## YMg$_6$Sc (P4/mmm, no. 123)
DFT-HSE06 results
lowest optical phonon frequency at Γ (imaginary shown as negative): 100.4 cm-1

## AlTa$_4$Ge (I422, no. 97)
DFT-r2SCAN results
lowest optical phonon frequency at Γ (imaginary shown as negative): 97.16 cm-1

## La2Co2Al (Immm)
DFT-r2SCAN results
lowest optical phonon frequency at Γ (imaginary shown as negative): 66.18 cm-1

## ordered Sr$_{0.5}$Ca$_{0.5}$N$_2$ (C2, no. 5)
MACE-MPA-0 (machine-learned potential) results
lowest optical phonon frequency at Γ (imaginary shown as negative): 65.38 cm-1

## Rb3CrO3F3 (R3), on the lattice of Rb3MoO3F3
DFT-HSE06 results
lowest optical phonon frequency at Γ (imaginary shown as negative): 62.29 cm-1

## RbAg2RhF6 (R-3), -0.8% biaxial strain in the (11-20) plane
DFT-PBEsol results
lowest optical phonon frequency at Γ (imaginary shown as negative): 57.43 cm-1
mean high-frequency relative permittivity: 3.197
orientationally averaged refractive index in the long-wavelength limit: 1.788

## BaPbCl4 (P4/mmm)
DFT-PBEsol results
lowest optical phonon frequency at Γ (imaginary shown as negative): 33.55 cm-1
mean high-frequency relative permittivity: 3.842
orientationally averaged refractive index in the long-wavelength limit: 1.960
optical anisotropy Δn (n$_e$ − n$_o$): -0.039

## Ru$_2$CeBP (Cmcm, no. 63)
DFT-r2SCAN results
lowest optical phonon frequency at Γ (imaginary shown as negative): 96.36 cm-1